First-principles data

TlGeBr$_{3}$ in Pna2$_{1}$ by r2SCAN+rVV10 → magnetic moment 0.00 μB per formula unit
stibioclaudetite (SbAsO3) in P21/c by r2SCAN+rVV10 → magnetic moment 0.00 μB per formula unit
Ni$_{2}$BeB$_{2}$ in Cmmm by PBE → magnetic moment 0.00 μB per formula unit
FeB in Pnma by OFR2 → magnetic moment 1.17 μB per formula unit
BaMg$_{11}$Al in C2/m by r²SCAN → magnetic moment 0.00 μB per formula unit
Ir$_{5}$ZnAl$_{3}$Si in C2/m by r²SCAN → magnetic moment 0.00 μB per formula unit
K$_{2}$MnVF$_{8}$ in P2/c by r²SCAN (remark: another spin order may be lower) → magnetic moment 6.0 μB per formula unit
Fe$_{2}$CoNi in P4/mmm by PBE → magnetic moment 7.93 μB per formula unit